DFT results

Crystal & Symmetry & Theory & Result & measured \\
\hline
Ir1 Mn3 & P6₃/mmc & DFT (r2SCAN) & shear modulus G 55.5 GPa; Poisson's ratio ν 0.32; volumetric mass density 10.5 g/cm³; bulk modulus under hydrostatic loading 136 GPa; universal anisotropic index 0.63 & Ir1 Mn3 (L12 (AuCu3 type), Pm-3m): density = 11070 kg/m³, or 11.07 g/cm³ \\
ScTa2S4 & Imm2 & DFT (r2SCAN) & shear modulus G 62.6 GPa; modulus of elasticity 158 GPa; Poisson's ratio ν 0.26; volumetric mass density 6.91 g/cm³; bulk modulus under hydrostatic loading 108 GPa; universal anisotropic index 0.58 & - \\